First-principles data

According to DFT (PBE), Ba3P2 (Immm) has a unit cell volume (10 atoms) of 446.6 Å³. At the BEEF-vdW level, Zn3S2Se (P63mc) shows a unit cell volume of 260.2 Å³ and a number of formula units Z of 2. According to MACE-MPA-0 (machine-learned potential), Ta2As3P (C2/m, no. 12) has a unit-cell volume of 425.4 Å³ and a number of atoms in the cell of 24. At the MEAM (force field) level, Mn3Fe2Co2 (R-3m) shows a unit-cell volume (hexagonal axes) of 247.1 Å³ and a number of atoms in the cell of 21. According to r2SCAN+rVV10, silicon phosphide (P63/mmc, no. 194) has a unit cell volume (8 atoms) of 165.0 Å³. According to r2SCAN meta-GGA, Os2Al3 (I4/mmm) has a volume of the unit cell of 136.6 Å³ and a number of atoms in the cell of 10. According to DFT (PBEsol), NaPd3P6 (C2/c, no. 15) has a volume of the unit cell (Z = 8) of 1336 Å³ and a volume per atom of 16.70 Å³. At the optB86b-vdW level, Bi (Fmmm) shows a unit cell volume of 521.1 Å³ and a number of atoms in the cell of 16.